Simulation summary

orthorhombic CaLa2Pd (space group Pnma, no. 62)
functional: DFT-r2SCAN
total magnetic moment: 0.49 μB/formula unit

Lu2CrAlO6 (space group P4/mmm)
functional: AM05
remark: not the ground state
total magnetic moment: 3.0 μB/formula unit

tetragonal Ti4NbCo5 (space group P4/mmm, no. 123)
functional: DFT-r2SCAN
total magnetic moment: 4.54 μB/formula unit

orthorhombic TaVO4 (space group Cmmm, no. 65)
functional: DFT-HSE06
remark: other calculations of this phase find no net moment
total magnetic moment: 2.00 μB/formula unit

elpasolite (NH4)2NaCrF6
functional: r2SCAN+U
total magnetic moment: 3.00 μB/formula unit

BaCa11(O2)6F12 (space group P1)
functional: DFT-r2SCAN
total magnetic moment: 0.00 μB/formula unit

tetragonal YPdPt4Al2 (space group I4/mmm, no. 139)
functional: DFT-r2SCAN
total magnetic moment: 0.00 μB/formula unit

tetragonal CsPtSi (space group P4/nmm, no. 129)
functional: DFT-PBE
total magnetic moment: 0.00 μB/formula unit

cubic Np3Te4 (space group I-43d, no. 220)
functional: r2SCAN+rVV10
total magnetic moment: 13.00 μB/formula unit

rhombohedral Ta2V11 (space group R-3m, no. 166)
functional: DFT-r2SCAN
total magnetic moment: 0.25 μB/formula unit

monoclinic Ti6Ir5Pd (space group C2/m, no. 12)
functional: DFT-r2SCAN
total magnetic moment: 0.00 μB/formula unit

FeCo3 (space group C2/c)
functional: AM05
remark: another spin order may be lower
total magnetic moment: 7.07 μB/formula unit

hexagonal GdCuSn (space group P63mc, no. 186)
functional: DFT-r2SCAN
total magnetic moment: 0.00 μB/formula unit

trigonal LiAgSnF6 (space group P-31c, no. 163)
functional: DFT-r2SCAN
total magnetic moment: 0.00 μB/formula unit

trigonal Pd2AuTe6 (space group P-31m, no. 162)
functional: optB86b-vdW
total magnetic moment: 0.00 μB/formula unit

orthorhombic Pd2C (space group Pnnm, no. 58)
functional: DFT-r2SCAN
total magnetic moment: 0.00 μB/formula unit